Simulation summary

With r2SCAN, we obtain for MgNi2H3 (space group I4/mmm) an energy of formation of -0.19 eV per atom.

With r2SCAN, we obtain for rutile-type iridium(IV) oxide (at T = 300 K) a median free path (heat carriers) of 210 nm, a median speed (heat carriers) of 3.5 km/s and a median lifetime (heat carriers) of 51 ps.

With r2SCAN, we obtain for Sc<sub>6</sub>InS<sub>3</sub>(001) surface (space group P2<sub>1</sub>/m) (terminated by a half-occupied layer of Sc over a half-occupied layer of S, a half-occupied layer of Sc, a half-occupied layer of Sc, a half-occupied layer of S, a half-occupied layer of Sc and In) a tensile surface stress averaged over directions of 0.6 N/m.

With r²SCAN+D3(BJ)-ATM, we obtain for MgCdGe<sub>2</sub>P<sub>3</sub>As (space group P1) a theoretical smallest direct gap of 1.516 eV.

Calculations on Pd4Cu3Sb (space group Pmma) with r2SCAN yield a colour CIELAB (L*) of 80, a colour CIELAB (a*) of 2, a colour CIELAB (b*) of 4 and a colour CIELAB (C*) of 5.

With r²SCAN+U+rVV10 shifted to the HSE06 gap, we obtain for MnAl<sub>2</sub>I<sub>2</sub>Cl<sub>6</sub> (space group C2/m) a refractive index at 589 nm (along b) of 1.71, a refractive index at 589 nm (along a) of 1.77 and a refractive index at 589 nm (perpendicular to the ab plane) of 1.85.

Calculations on conduction electrons in BeGeAsP (space group Cc) with HSE06 with spin–orbit coupling yield a highest power factor over relaxation time (with a coefficient of at least 100 microvolt per K, 300 K) of 5.3 ×10¹⁰ W/(m K² s) and a highest power factor over relaxation time (with a coefficient of at least 100 microvolt per K, 600 K) of 22 ×10¹⁰ W/(m K² s).

Calculations on TmN (space group Fm-3m) with r2SCAN yield an electrons per atom (filled shells, Tm 5d) of 1.4, a band centre from the valence band top (filled shells, Tm 5d) of -2.23 eV, an electrons per atom (filled shells, N 2p) of 4.2 and a band centre from the valence band top (filled shells, N 2p) of -2.01 eV.

Calculations on Rb5PuO6 (space group C2/m) with r2SCAN yield an energy above hull of 0.0 meV/atom, a cohesive energy of 4.05 eV/atom, a density of 5.23 g/cm³ and a formation energy with spin-orbit coupling of -2.105 eV/atom.

With r2SCAN, we obtain for In<sub>5</sub>GaBi (space group P4/mmm) a plasma frequency of 7.35 eV, a rms Fermi velocity of 10.9 ×10⁵ m/s, a resistivity times mean free path of 10.4 ×10⁻¹⁶ Ω m², a lowest plasma frequency of 6.46 eV, a highest plasma frequency of 7.76 eV and a resistivity times mean free path along best axis of 9.65 ×10⁻¹⁶ Ω m².

With r2SCAN, we obtain for Nb2Ni3Pt4 (space group C2/m) a reflectance (450 nm) of 60 %, a reflectance (550 nm) of 59 %, a reflectance (633 nm) of 58 % and a reflectance (650 nm) of 58 %.

With r²SCAN with spin–orbit coupling, we obtain for conduction electrons in sulvanite-type copper tantalum selenide a highest power factor over relaxation time (300 K) of 15 ×10¹⁰ W/(m K² s), a highest power factor over relaxation time (600 K) of 31 ×10¹⁰ W/(m K² s) and a highest power factor over relaxation time (900 K) of 37 ×10¹⁰ W/(m K² s).

With r²SCAN+rVV10, we obtain for glassy In–Sn–Al–Zn–O (19.2 at.% In, 10.7 at.% Sn, 6.1 at.% Al, 2.3 at.% Zn and 61.7 at.% O) (remark: a learned potential made the glass) a density of 6.21 g/cm³.

Calculations on La<sub>2</sub>Zn<sub>2</sub>Si (space group C2/m) with r2SCAN (remark: metallic, and in good metals electrons carry most of the heat) yield a bulk over shear modulus of 1.57, a longitudinal sound speed of 3.98 km/s, a transverse sound speed of 2.33 km/s, a mean sound speed of 2.59 km/s, a Debye temperature of 265 K and a minimum lattice thermal conductivity of 0.57 W/(m K).

Calculations on BiWSe2 (space group P-6m2) with r²SCAN+rVV10, from the Fermi surface yield a mean plasma frequency of 5.58 eV.

With PBEsol, we obtain for Pd6SiSe2 (space group P-62m) a volume of 15.2 Å³ per atom.